DFT results

r2SCAN predicts that BaSe4SnZn (space group #43) has a formation enthalpy of -1.16 eV per atom.

r2SCAN+U gives Cu3Fe2O18Se6 (space group #14) a formation enthalpy of -1.03 eV per atom.

vdW-DF gives ordered Zn0.25Hg0.75Te (space group #38) a formation enthalpy of -0.22 eV per atom.

rMS-RPBEl gives Rb2CsIrCl6 (space group I4/m) a formation enthalpy of -1.30 eV per atom.

r2SCAN gives Hf3MnCo8 (space group R3m) a formation enthalpy of -0.27 eV per atom.

r2SCAN gives As2Cu2GeSiTe2 (space group #160) (1 + 1 superlattice) a formation enthalpy of -0.04 eV per atom.

r2SCAN predicts that Lu2MoO6 (space group #121) has a formation enthalpy of -3.10 eV per atom.

r2SCAN predicts that YCo2As2 (space group P4/nmm) has a formation enthalpy of -0.69 eV per atom.

r2SCAN predicts that B2BaHg2O6 (space group #2) has a formation enthalpy of -1.91 eV per atom.

r2SCAN predicts that N2NbO4Sr2Ta (space group #79) has a formation enthalpy of -2.63 eV per atom.

PBE gives Br3In (space group #12) a formation enthalpy of -0.84 eV per atom. When it is measured, the formation enthalpy is -428.9 kJ/mol (298.15 K).

PBEsol predicts that ordered NaBr0.25Cl0.75 (space group #221) has a formation enthalpy of -1.80 eV per atom.

r2SCAN predicts that Rh3Y5 (space group #2) has a formation enthalpy of -0.72 eV per atom.

HSE06 gives Ta4Co3Ru5Al4 (space group P-43m) (remark: doubtful: it includes the strain energy of another functional's geometry) a formation enthalpy of -0.80 eV per atom.

LAK predicts that CrCl3 (space group C2/m) has a formation enthalpy of -1.66 eV per atom. Measurements on it find a formation enthalpy of -136.2 kcal/mol (violet form).

BEEF-vdW gives SSe7Sn3Ta (space group #156) a formation enthalpy of -0.41 eV per atom.

r2SCAN gives Al2MoRh3 (space group #123) a formation enthalpy of -0.81 eV per atom.

r2SCAN predicts that F7InLi4 (space group #216) has a formation enthalpy of -3.04 eV per atom.

r2SCAN predicts that AuGaMn6Nb4 (space group #164) has a formation enthalpy of -0.12 eV per atom.

r2SCAN predicts that AuCsSeTeZn (space group #12) has a formation enthalpy of -0.80 eV per atom.

r2SCAN predicts that TaMnFeGa (space group F-43m) has a formation enthalpy of -0.12 eV per atom.

r2SCAN predicts that Bi3Pd12Zn (space group #123) has a formation enthalpy of -0.27 eV per atom.

HSE06 predicts that ordered InSe0.5S0.5 (space group #10) (1 + 1 superlattice) (remark: doubtful: it includes the strain energy of another functional's geometry) has a formation enthalpy of -0.59 eV per atom.

r2SCAN-L gives FeB-type HfSi (space group #62) a formation enthalpy of -0.73 eV per atom. Experiment gives it a formation enthalpy of -142 kJ/mol (298 K).